Simulation summary

Mg-Y-Zn compound Mg3YZn4 in P4/mmm
functional: PBEsol
unit cell volume (Z = 1): 146.7 Å³